First-principles data

Task: estimate the r2SCAN result for Ba2Ta2O7 (Imma).
Answer: modulus of rigidity 88.1 GPa, modulus of elasticity in tension 222 GPa, negative ratio of transverse to axial strain 0.26, mass density 7.62 g/cc, B 155 GPa and universal anisotropy factor A_U 0.20

Task: estimate the r2SCAN+rVV10 result for Pm-3m CsHgF3(110) on I-42d CuGaSe2(110).
Answer: work of separation 0.892 J m⁻², minimum atom–atom distance between film and substrate 1.83 angstrom and interfacial dipole 0.270 eV

Q: What does r2SCAN+U give for iron oxyfluoride (Pmn2_1, No. 31) (T = 300 K)?
A: The lattice thermal conductivity along the a axis is 9.6 W/(m K), the lattice contribution to the b-axis thermal conductivity is 5.8 W/(m K) and the lattice thermal conductivity along [001] is 6.9 W/(m K).

Q: What does r2SCAN give for PrMgGe (I4/mmm, No. 139)?
A: The modulus of rigidity is 47 GPa and the modulus of elasticity in tension is 113 GPa.

Q: What does r2SCAN shifted to the HSE06 gap give for CsB5O8 (Pnma)?
A: The E_onset (direct absorption, α = 1/μm) is 8.60 eV, the theoretical optical absorption onset relative to E_g is 0.70 eV, the E_onset (direct absorption, α = 10/μm) is 9.10 eV, the coefficient of direct absorption for 589 nm light is 0.00 per μm and the ideal solar cell efficiency for a 0.5 μm thick absorber with direct absorption only is 0.0 %.

Q: What does r2SCAN+rVV10 give for a film of Al(100) (Fm-3m) on InSbS3(001) (Pnma)?
A: The minimum atom–atom distance between film and substrate is 2.26 angstrom and the interfacial dipole is -0.830 eV.

Q: What does r2SCAN+rVV10 give for In2SnBi (P4/mmm, No. 123)?
A: The electronic density of states at the Fermi level N(E_F) is 0.47 per eV per atom.

Task: estimate the r2SCAN result for Sr2NiAl4Ge2 (I4/mmm, No. 139).
Answer: bulk elastic modulus 60 GPa

Q: What does an optimally tuned hybrid (PBE-based) give for Tl2TiO5 (Pnma, No. 62)?
A: The tuned short-range Hartree–Fock exchange fraction is 18.6 % and the quadratic spread of the Wannier function used to tune the functional is 1.06 Å².

Task: estimate the r2SCAN result for NaBC (P63/mmc) (+1.5% biaxial strain in the (0001) plane).
Answer: theoretical minimum direct band gap 1.561 eV

Q: What does DD-RSH-CAM give for SrHfPb2O6 (F-43m)?
A: The theoretical minimum direct band gap is 5.096 eV and the median energy of optical excitations is 9.434 eV.

Q: What does HSE06 give for CaYAgIn (F-43m, No. 216)?
A: The theoretical electronic band gap is 0.0 eV.

Q: What does r2SCAN+rVV10 shifted to the HSE06 gap give for Rb3La2SmTe6 (C2/m)?
A: The zero-frequency electronic refractive index is 2.43, the electronic part of the relative permittivity (ε_el) is 5.91, the 589 nm refractive index is 2.72, the birefringence in the long-wavelength limit is 0.151, the birefringence at 589 nm is 0.262 and the E_onset (direct absorption, α = 1/μm) is 2.73 eV.

Task: estimate the r2SCAN result for HfZrO4 (Cmmm).
Answer: first moment of the normalized hafnium partial phonon density of states 153 cm-1, first moment of the normalized zirconium partial phonon density of states 219 cm-1 and first moment of the normalized oxygen partial phonon density of states 433 cm-1

Q: What does r2SCAN give for MgZn2Se3 (100) (Imm2, No. 44)?
A: The surface formation energy is 0.5 J m⁻².

Task: estimate the r2SCAN result for La2NiIrB2N2 (P-4m2, No. 115).
Answer: resistivity × MFP, worst axis 19.6 ×10⁻¹⁶ Ω m²

Task: estimate the r2SCAN result for LaAsS3 (Pna21).
Answer: ⟨q_Bader⟩(La) 1.98 e, ⟨q_Bader⟩(As) 0.89 e and ⟨q_Bader⟩(S) -0.96 e

Task: estimate the r2SCAN result for HfMoAl (Imma, No. 74).
Answer: electronic density of states at the Fermi level N(E_F) 0.71 per eV per atom

Q: What does r2SCAN+rVV10 give for Rb2GdScS4 (P-3m1, No. 164)?
A: The effective hole mass parallel to the ab plane is 0.75 m_e and the m*_h,∥c is 25 m_e.

Q: What does r2SCAN give for Tb5O4(SeO3)2Cl3 (C2/m, No. 12)?
A: The elastic stiffness C46 is 8.7 GPa.

Task: estimate the r2SCAN result for SrLaPt2 (P2_1/m, No. 11).
Answer: elastic stiffness C46 0.2 GPa

Task: estimate the r2SCAN+U result for Ba2Co(BO3)2 (C2/m, No. 12).
Answer: 1D u_rms(Ba) at 298 K 0.090 angstrom, 1D u_rms(Co) at 298 K 0.086 angstrom, 1D u_rms(B) at 298 K 0.083 angstrom and 1D u_rms(O) at 298 K 0.102 angstrom

Task: estimate the r2SCAN result for LaRh2Ge (Cmcm).
Answer: elastic stiffness C44 41.6 GPa, elastic stiffness C55 64.6 GPa and elastic stiffness C66 35.8 GPa

Task: estimate the r2SCAN result for Ru3Ir5 (I-4m2, No. 119).
Answer: modulus of rigidity 245 GPa, modulus of elasticity in tension 600 GPa, negative ratio of transverse to axial strain 0.23, mass density 18.8 g/cc, B 364 GPa and universal anisotropy factor A_U 0.24